DFT results

rhombohedral Zn<sub>5</sub>S<sub>2</sub>Se<sub>2</sub>Te in #160 | PET-MAD-S 1.6 (machine-learned potential) | conventional cell volume (hexagonal axes) 676.4 Å³ | number of formula units Z 3 | volume per atom 22.55 Å³
chalcopyrite GaCuS<sub>2</sub> | r2SCAN meta-GGA | conventional cell volume 297.5 Å³ | number of atoms in the cell 16
Ti8IrPt7Ge8 in Pm | r2SCAN meta-GGA | conventional cell volume 372.5 Å³ | number of atoms in the cell 24 | volume per atom 15.52 Å³
BaZnSi3 in I-4m2 | r2SCAN+D4+SOC | conventional cell volume (10 atoms) 203.1 Å³
Heusler PbPd<sub>2</sub>Yb | r2SCAN+rVV10 | conventional cell volume 310.9 Å³ | number of formula units Z 4
monoclinic CuSbP<sub>2</sub>O<sub>8</sub> in #12 | r2SCAN meta-GGA | conventional cell volume 336.0 Å³ | number of formula units Z 2
cubic Ag<sub>3</sub>Pt in #221 | r2SCAN meta-GGA | conventional cell volume (Z = 1) 66.51 Å³
hexagonal Cu<sub>3</sub>CrW<sub>2</sub> in #194 | r2SCAN meta-GGA | conventional cell volume 155.3 Å³ | number of formula units Z 2
tetragonal Al<sub>8</sub>CoY<sub>2</sub> in #123 | r2SCAN meta-GGA | conventional cell volume 195.5 Å³ | number of formula units Z 1
GaAlB2Sb4 in Cm | HISS+SOC | conventional cell volume 362.8 Å³ | number of formula units Z 2 | volume per atom 22.68 Å³
tetragonal HgMgS<sub>2</sub> in #115 | revPBE+D3(BJ) | conventional cell volume 94.83 Å³ | number of formula units Z 1
orthorhombic AgMgCsO<sub>2</sub> in #67 | r2SCAN meta-GGA | conventional cell volume 386.2 Å³ | number of atoms in the cell 20
ZrN in Immm | SevenNet-l3i5 (machine-learned potential) | conventional cell volume (4 atoms) 49.13 Å³
rhombohedral ZnTe in #160 | SevenNet-l3i5 (machine-learned potential) | conventional cell volume (hexagonal axes, 6 atoms) 177.5 Å³
tetragonal Al<sub>4</sub>InCu<sub>5</sub> in #123 | r2SCAN meta-GGA | conventional cell volume (10 atoms) 138.1 Å³
tetragonal SeI<sub>2</sub> in #136 | r2SCAN+D3(BJ) | conventional cell volume (6 atoms) 251.8 Å³ | volume per atom 41.96 Å³
monoclinic MgSeF in #12 | r2SCAN meta-GGA | conventional cell volume 232.0 Å³ | number of atoms in the cell 12 | volume per atom 19.33 Å³
CsNO2 in C2 | HSE06 hybrid DFT | conventional cell volume (8 atoms) 204.3 Å³
orthorhombic Ga<sub>3</sub>VTi<sub>2</sub> in #71 | r2SCAN meta-GGA | conventional cell volume 188.0 Å³ | number of formula units Z 2
CdHg2ZnS4 in Amm2 | HSE06 hybrid DFT | conventional cell volume 388.9 Å³ | number of atoms in the cell 16
AgZn2InTe4 in I-4 | r2SCAN+rVV10 | conventional cell volume 490.9 Å³ | number of formula units Z 2
orthorhombic RhGe | vdW-DF3-opt2 | conventional cell volume (Z = 4) 121.4 Å³
monoclinic VTa<sub>3</sub>Ti<sub>2</sub>C<sub>4</sub> in #5 | DFT (PBEsol) (remark: doubtful: it relaxed to a cell whose proportions differ from the given one's by over 8%) | conventional cell volume 242.2 Å³ | number of atoms in the cell 20
tetragonal AlTlLi<sub>2</sub>Se<sub>4</sub> in #82 | PBEsol+D3(BJ) | conventional cell volume 381.8 Å³ | number of atoms in the cell 16